r2SCAN gives Ga5Ir4Ni (P4/mmm) a spectral width of the hyperbolic regime of 0.00 eV and an average interband ε₂ between 800 and 2500 nm of 33. r2SCAN gives Rh2WZn2 (Cmmm) a spectral width of the hyperbolic regime of 0.00 eV and an average interband ε₂ between 800 and 2500 nm of 34. r2SCAN gives Al3InPt4Y2 (P-4m2) a spectral width of the hyperbolic regime of 0.00 eV and an average interband ε₂ between 800 and 2500 nm of 48. r2SCAN predicts that Sc4GeC2As (P-6m2) has a spectral width of the hyperbolic regime of 0.78 eV and an average interband ε₂ between 800 and 2500 nm of 7.3. r2SCAN gives Ba2RhC2 (P-3m1) a spectral width of the hyperbolic regime of 0.00 eV and an average interband ε₂ between 800 and 2500 nm of 4.0. r2SCAN predicts that GaPt2Sb (P-6m2) has a spectral width of the hyperbolic regime of 0.00 eV and an average interband ε₂ between 800 and 2500 nm of 18.